Simulation summary

With r2SCAN+rVV10, we obtain for alpha-Sr₃(PO₄)₂ a magnetic moment of 0.00 μB per atom. Calculations on Hg₃CrO₂F₆ (space group R-3m) with r2SCAN+U+rVV10 (remark: the magnetic order is undecided) yield a magnetic moment of 0.17 μB per atom. With r2SCAN+rVV10, we obtain for Na₃TcO₅ (space group P4/nmm) a magnetic moment of 0.00 μB per atom. Calculations on La₂ZnSb₄ (space group P-4m2) with PBE yield a magnetic moment of 0.00 μB per atom. Calculations on Mg₂Al₂SbN₅ (space group P2₁) with r2SCAN+rVV10 yield a magnetic moment of 0.00 μB per atom. Calculations on NiSiTe (space group F-43m) with PBEsol yield a magnetic moment of 0.00 μB per atom. Calculations on KLi₂In₂As₃ (space group P-4m2) with r2SCAN yield a magnetic moment of 0.00 μB per atom. Calculations on Na₂BiSbS₄ (space group P2/m) with r2SCAN yield a magnetic moment of 0.00 μB per atom. With r2SCAN, we obtain for Li₃Sc₂CuGa₂ (space group I-42d) a magnetic moment of 0.00 μB per atom. Calculations on shandite-type Ni₃Tl₂S₂ with r2SCAN (remark: the magnetic order is undecided) yield a magnetic moment of 0.06 μB per atom. Calculations on Eu₂PBr (space group R-3m) with r2SCAN+rVV10 yield a magnetic moment of 3.50 μB per atom. Calculations on ZrHg3 (space group Pm-3m) with r2SCAN yield a magnetic moment of 0.00 μB per atom. Calculations on Sr₂WO₅ (space group Pna2₁) with r2SCAN yield a magnetic moment of 0.00 μB per atom. Calculations on Mn₂TiTcO₆ (space group R-3) with r2SCAN+U yield a magnetic moment of 0.00 μB per atom. Calculations on DyGaO₃ (space group R3c) with HSE06 yield a magnetic moment of 1.00 μB per atom. Calculations on Li₂BeH₄ (space group I-42d) with PBE yield a magnetic moment of 0.00 μB per atom. Calculations on Ag₂HgBr₄ (space group P-42m) with r2SCAN yield a magnetic moment of 0.00 μB per atom. With r2SCAN+rVV10, we obtain for K₂ZrTe₃ (space group Cmc2₁) a magnetic moment of 0.00 μB per atom. With r2SCAN, we obtain for Y₂In₃N₅ (space group Cmc2₁) a magnetic moment of 0.00 μB per atom. With r2SCAN, we obtain for MgPtP (space group F-43m) a magnetic moment of 0.00 μB per atom. Calculations on TaWB₂ (space group Pnma) with PBE yield a magnetic moment of 0.00 μB per atom. Calculations on RaIBr (space group Pnma) with r2SCAN+rVV10 yield a magnetic moment of 0.00 μB per atom. Calculations on CsNb₂HO₅ (space group P2) with r2SCAN yield a magnetic moment of 0.00 μB per atom. With HSE06, we obtain for Ba₄Hf₃PoO₁₂ (space group I4/m) a magnetic moment of 0.00 μB per atom.